Calculated properties

1. monoclinic MoO2 [P21/c]: revPBE volume of the conventional unit cell 135.7 Å³, number of formula units Z 4
2. HgMnSe2 [No. 160]: r²SCAN (remark: not the ground state) volume of the conventional unit cell (hexagonal axes, Z = 6) 662.2 Å³
3. Ta3NbC4 [No. 65]: PBEsol volume of the conventional unit cell 175.3 Å³, number of formula units Z 2, volume per atom 10.96 Å³
4. Ca2RhSi [No. 38]: OFR2 conventional cell volume 189.0 Å³, number of atoms in the cell 8
5. MgSc2Cu [No. 123]: LDA volume of the unit cell 76.42 Å³, number of atoms in the cell 4, volume per atom 19.11 Å³
6. Ba2LaSnTe2 [No. 164]: r²SCAN unit cell volume 245.2 Å³, number of atoms in the cell 6
7. Y3NiPd [No. 146]: r²SCAN volume of the unit cell (hexagonal axes) 1060 Å³, number of formula units Z 9
8. Cu3AuS2 [No. 155]: MACE-MPA-0 (machine-learned potential) unit cell volume (hexagonal axes, Z = 3) 378.3 Å³
9. ordered Mg0.75Zn0.25O [No. 123]: PBEsol conventional cell volume (8 atoms) 75.57 Å³, volume per atom 9.446 Å³
10. Y2Sc2CSn2 [No. 139]: rVV10 cell volume (Z = 2) 328.3 Å³
11. AuAg3Sn4 [Pmma]: PBEsol volume of the unit cell (Z = 2) 359.7 Å³, volume per atom 22.48 Å³
12. TiVSi4 [No. 22]: PBE cell volume V (Z = 4) 321.7 Å³, volume per atom 13.40 Å³